Within r²SCAN + spin-orbit coupling, electrons as charge carriers in Bi₃AlO₆ in Cmc2₁ is found to have a (S²σ/τ)_max at T = 300 K of 9.5 ×10¹⁰ W/(m K² s), a (S²σ/τ)_max at T = 600 K of 15 ×10¹⁰ W/(m K² s) and a (S²σ/τ)_max at T = 900 K of 19 ×10¹⁰ W/(m K² s). Electrons as charge carriers in CaInBr₃ in Cmcm was studied in HSE06 + spin-orbit coupling, where its maximum S²σ/τ at 300 K for abs(S) ≥ 100 μV/K equals 3.8 ×10¹⁰ W/(m K² s). Electrons as charge carriers in Ca₂Zn₂As₃ in C2/m was studied in HSE06 + spin-orbit coupling, where its (S²σ/τ)_max at T = 300 K equals 8.0 ×10¹⁰ W/(m K² s), its (S²σ/τ)_max at T = 600 K equals 16 ×10¹⁰ W/(m K² s) and its (S²σ/τ)_max at T = 900 K equals 22 ×10¹⁰ W/(m K² s). Within r²SCAN + spin-orbit coupling, electrons as charge carriers in YOF in Pnma is found to have a (S²σ/τ)_max at T = 300 K of 26 ×10¹⁰ W/(m K² s), a (S²σ/τ)_max at T = 600 K of 42 ×10¹⁰ W/(m K² s) and a (S²σ/τ)_max at T = 900 K of 49 ×10¹⁰ W/(m K² s). Electrons as charge carriers in Sc₂(CN₂)₃ in R-3c was studied in r²SCAN + spin-orbit coupling, where its (S²σ/τ)_max at T = 300 K equals 30 ×10¹⁰ W/(m K² s), its (S²σ/τ)_max at T = 600 K equals 35 ×10¹⁰ W/(m K² s) and its (S²σ/τ)_max at T = 900 K equals 39 ×10¹⁰ W/(m K² s). Electrons as charge carriers in Zn₅In₂S₈ in I-4m2 was studied in HSE06 + spin-orbit coupling, where its maximum S²σ/τ at 900 K for abs(S) ≥ 100 μV/K equals 9.1 ×10¹⁰ W/(m K² s). Valence-band holes in Ca₂Al₂O₅ in Fmmm was studied in HSE06 + spin-orbit coupling, where its (S²σ/τ)_max at T = 300 K equals 8.0 ×10¹⁰ W/(m K² s), its (S²σ/τ)_max at T = 600 K equals 15 ×10¹⁰ W/(m K² s) and its (S²σ/τ)_max at T = 900 K equals 22 ×10¹⁰ W/(m K² s). Electrons as charge carriers in chalcopyrite ZnSnP₂ in I-42d was studied in r²SCAN + spin-orbit coupling, where its maximum S²σ/τ at 300 K for abs(S) ≥ 100 μV/K equals 15 ×10¹⁰ W/(m K² s). Within HSE06 + spin-orbit coupling, electrons as charge carriers in LaMoN₃ in R3c is found to have a (S²σ/τ)_max at T = 300 K of 26 ×10¹⁰ W/(m K² s), a (S²σ/τ)_max at T = 600 K of 65 ×10¹⁰ W/(m K² s) and a (S²σ/τ)_max at T = 900 K of 97 ×10¹⁰ W/(m K² s). Within HSE06 + spin-orbit coupling, valence-band holes in SrTi(BO₃)₂ in R-3 is found to have a (S²σ/τ)_max at T = 300 K of 21 ×10¹⁰ W/(m K² s), a (S²σ/τ)_max at T = 600 K of 31 ×10¹⁰ W/(m K² s) and a (S²σ/τ)_max at T = 900 K of 30 ×10¹⁰ W/(m K² s). Valence-band holes in CuIn₄SbS₈ in R3m was studied in r²SCAN + spin-orbit coupling (remark: The undoped crystal's own electrons and holes change the coefficient by 10 μV/K or more up to 10²⁰ per cm³ at 300 K, up to 10²⁰ at 600 K and up to 10²¹ at 900 K, and the second set's often at heavier doping and lower temperature too. Those values, of which some even have their sign reversed, hang on the gap, and on giving electrons and holes the same relaxation time. r2SCAN usually makes a gap too narrow. HSE06 gives these bands a gap of 0.36 eV), where its (S²σ/τ)_max at T = 300 K equals 21 ×10¹⁰ W/(m K² s), its (S²σ/τ)_max at T = 600 K equals 26 ×10¹⁰ W/(m K² s) and its (S²σ/τ)_max at T = 900 K equals 22 ×10¹⁰ W/(m K² s). Within r²SCAN + spin-orbit coupling, electrons as charge carriers in Zn₂GeTe₄ in I-42m (remark: The undoped crystal's own electrons and holes change the coefficient by 10 μV/K or more up to 10¹⁸ per cm³ at 600 K and up to 10¹⁹ at 900 K, and the second set's often at heavier doping and lower temperature too. Those values hang on the gap, and on giving electrons and holes the same relaxation time. r2SCAN usually makes a gap too narrow. HSE06 gives these bands a gap of 0.88 eV) is found to have a (S²σ/τ)_max at T = 300 K of 4.7 ×10¹⁰ W/(m K² s), a (S²σ/τ)_max at T = 600 K of 16 ×10¹⁰ W/(m K² s) and a (S²σ/τ)_max at T = 900 K of 29 ×10¹⁰ W/(m K² s). Within r²SCAN + spin-orbit coupling, valence-band holes in BaThBr₆ in Pmma is found to have a (S²σ/τ)_max at T = 300 K of 5.0 ×10¹⁰ W/(m K² s), a (S²σ/τ)_max at T = 600 K of 8.7 ×10¹⁰ W/(m K² s) and a (S²σ/τ)_max at T = 900 K of 11 ×10¹⁰ W/(m K² s). Within HSE06 + spin-orbit coupling, electrons in Al2SnO(BO3)2 in R32 is found to have a (S²σ/τ)_max at T = 300 K of 16 ×10¹⁰ W/(m K² s), a (S²σ/τ)_max at T = 600 K of 26 ×10¹⁰ W/(m K² s) and a (S²σ/τ)_max at T = 900 K of 27 ×10¹⁰ W/(m K² s). Holes in Ca2PN3 in Cmce was studied in HSE06 + spin-orbit coupling, where its (S²σ/τ)_max at T = 300 K equals 12 ×10¹⁰ W/(m K² s), its (S²σ/τ)_max at T = 600 K equals 26 ×10¹⁰ W/(m K² s) and its (S²σ/τ)_max at T = 900 K equals 39 ×10¹⁰ W/(m K² s). Electrons as charge carriers in Y₃Mg₂Sb₃O₁₄ in R-3m was studied in HSE06 + spin-orbit coupling, where its (S²σ/τ)_max at T = 300 K equals 2.6 ×10¹⁰ W/(m K² s), its (S²σ/τ)_max at T = 600 K equals 7.1 ×10¹⁰ W/(m K² s) and its (S²σ/τ)_max at T = 900 K equals 13 ×10¹⁰ W/(m K² s). Electrons as charge carriers in ferruccite (NaBF₄) was studied in HSE06 + spin-orbit coupling, where its (S²σ/τ)_max at T = 300 K equals 3.3 ×10¹⁰ W/(m K² s), its (S²σ/τ)_max at T = 600 K equals 9.3 ×10¹⁰ W/(m K² s) and its (S²σ/τ)_max at T = 900 K equals 17 ×10¹⁰ W/(m K² s). Within r²SCAN + spin-orbit coupling, holes in BaMg2Si2O7 in C2/c (remark: The holes are so heavy that they may hop rather than move in bands, which the calculation assumes) is found to have a (S²σ/τ)_max at T = 300 K of 3.8 ×10¹⁰ W/(m K² s). Electrons as charge carriers in Li(NH₃)I in Cmc2₁ was studied in HSE06 + spin-orbit coupling, where its (S²σ/τ)_max at T = 300 K equals 2.5 ×10¹⁰ W/(m K² s), its (S²σ/τ)_max at T = 600 K equals 7.0 ×10¹⁰ W/(m K² s) and its (S²σ/τ)_max at T = 900 K equals 12 ×10¹⁰ W/(m K² s). Within r²SCAN + spin-orbit coupling, electrons as charge carriers in Ga₂AlSb₃ in I-4m2 (remark: The undoped crystal's own electrons and holes change the coefficient by 10 μV/K or more up to 10¹⁸ per cm³ at 900 K, and the second set's often at heavier doping and lower temperature too. Those values hang on the gap, and on giving electrons and holes the same relaxation time. r2SCAN usually makes a gap too narrow. HSE06 gives these bands a gap of 0.96 eV) is found to have a maximum S²σ/τ at 900 K for abs(S) ≥ 100 μV/K of 77 ×10¹⁰ W/(m K² s).